Computed values

Compound & Space group & Functional & Electron density-of-states effective mass [m_e] & NC (300 K) [per cm³] & Energy distance from the lowest conduction band to the next [eV] & Hole mass [m_e] & Hole density-of-states effective mass [m_e] & NV (300 K) [per cm³] \\
\hline
triclinic C5H7N11O6 & P-1 & r2SCAN+rVV10 & 6.0 & 3.6e+20 & 0.07 & 17 & 9.7 & 7.5e+20 \\